With r²SCAN, we obtain for orthorhombic F3 O3 Ta2 [No. 59] a conventional cell volume (Z = 2) of 248.6 Å³.
Calculations on trigonal germanium(IV) selenide [No. 164] with r2SCAN+rVV10 yield a conventional cell volume (Z = 1) of 69.03 Å³.
Calculations on monoclinic Pt2 S2 Se1 Sn1 Te3 [No. 8] with rVV10 yield a conventional cell volume of 450.1 Å³, a number of formula units Z of 2 and a volume per atom of 25.00 Å³.
With PET-OMat-S (machine-learned potential), we obtain for Ir3Pd [Pmmn] a conventional cell volume (8 atoms) of 117.7 Å³ and a volume per atom of 14.71 Å³.
With PBEsol, we obtain for CoMnNi [P3m1] (remark: doubtful) a conventional cell volume (3 atoms) of 30.44 Å³.
With r²SCAN, we obtain for Ni6RuZn [P-6m2] a conventional cell volume (8 atoms) of 90.08 Å³.
Calculations on gamma-MoC [P-6m2] with PET-OMat-S (machine-learned potential) yield a conventional cell volume (Z = 1) of 20.79 Å³ and a volume per atom of 10.39 Å³.
Calculations on tetragonal Ge1 Mg4 Mn4 Si3 [No. 107] with PBEsol (remark: not the ground state) yield a conventional cell volume of 365.9 Å³ and a number of formula units Z of 2.
With r2SCAN+D3(BJ), we obtain for YBiSe2F2 [Pm] a conventional cell volume of 121.5 Å³ and a number of formula units Z of 1.
Calculations on tetragonal Al5 Ni4 Ta1 [No. 123] with r²SCAN yield a conventional cell volume of 126.7 Å³ and a number of formula units Z of 1.
Calculations on trigonal Ge1 Si3 Sn4 [No. 156] with HSE06 yield a conventional cell volume of 218.7 Å³ and a number of formula units Z of 1.
Calculations on C15 TiCo<sub>2</sub> [No. 227] with r²SCAN yield a conventional cell volume of 284.6 Å³, a number of atoms in the cell of 24 and a volume per atom of 11.86 Å³.
With SG4, we obtain for CsSnGaF6 [P1] a conventional cell volume of 169.1 Å³, a number of atoms in the cell of 9 and a volume per atom of 18.79 Å³.
With r²SCAN, we obtain for chalcopyrite-type CuPN<sub>2</sub> a conventional cell volume (16 atoms) of 153.0 Å³.
Calculations on orthorhombic O4 Si1 Sn1 [No. 20] with r²SCAN yield a conventional cell volume of 385.9 Å³ and a number of formula units Z of 4.
With r2SCAN+D3, we obtain for monoclinic europium orthophosphate [No. 14] a conventional cell volume (Z = 4) of 282.0 Å³.
With SevenNet-l3i5 (machine-learned potential), we obtain for monoclinic Ba1 C2 Cl2 N2 Pb1 S2 [No. 6] a conventional cell volume (10 atoms) of 237.0 Å³.
With rigid-ion Morse (force field), we obtain for trigonal Ca2 Mn1 O3 [No. 164] a conventional cell volume of 76.49 Å³ and a number of atoms in the cell of 6.
With PBEsol, we obtain for B2 MgAg [Pm-3m] a conventional cell volume (2 atoms) of 35.39 Å³.
Calculations on cubic Ag3 Cl4 Li1 [No. 221] with PBEsol yield a conventional cell volume (8 atoms) of 157.6 Å³.
Calculations on tetragonal C1 Ge1 Pb2 [No. 115] with PBE yield a conventional cell volume (4 atoms) of 104.3 Å³.
With SevenNet-l3i5 (machine-learned potential), we obtain for rhombohedral Ba3 La3 O9 Y1 [No. 146] a conventional cell volume (hexagonal axes) of 938.7 Å³ and a number of atoms in the cell of 48.
With r²SCAN, we obtain for monoclinic Cd1 H2 O2 [No. 8] a conventional cell volume of 199.6 Å³ and a number of formula units Z of 4.
With SevenNet-0 (machine-learned potential), we obtain for monoclinic Ge1 S1 Se1 [No. 7] (remark: doubtful: it relaxed to a cell whose proportions differ from the given one's by over 8%) a conventional cell volume of 329.6 Å³ and a number of formula units Z of 4.
With TPSSh, we obtain for tetragonal Ba1 Mg1 Te2 [No. 123] a conventional cell volume (Z = 1) of 146.2 Å³ and a volume per atom of 36.54 Å³.
Calculations on Ti3N2 [R-3c] with PBEsol yield a conventional cell volume (hexagonal axes) of 327.0 Å³, a number of atoms in the cell of 30 and a volume per atom of 10.90 Å³.
With PBEsol, we obtain for tetragonal Br2 H1 Tl1 [No. 140] a conventional cell volume of 426.5 Å³ and a number of atoms in the cell of 16.
Calculations on trigonal Al4 C4 Th1 [No. 164] with r²SCAN yield a conventional cell volume (Z = 1) of 118.7 Å³ and a volume per atom of 13.19 Å³.
With r²SCAN, we obtain for hexagonal Na1 Sb1 Sn1 [No. 186] a conventional cell volume (6 atoms) of 190.8 Å³ and a volume per atom of 31.80 Å³.
With PET-MAD-S 1.6+D3(BJ) (machine-learned potential), we obtain for monoclinic Bi2 Br1 I1 [No. 8] a conventional cell volume of 1225 Å³, a number of formula units Z of 8 and a volume per atom of 38.28 Å³.
Calculations on hexagonal Al3 Ru1 Sn2 Ti3 [No. 189] with MACE-MPA-0 (machine-learned potential) yield a conventional cell volume of 160.2 Å³ and a number of formula units Z of 1.
Calculations on orthorhombic B2 In1 P3 [No. 44] with MACE-MPA-0 (machine-learned potential) yield a conventional cell volume of 183.6 Å³ and a number of formula units Z of 2.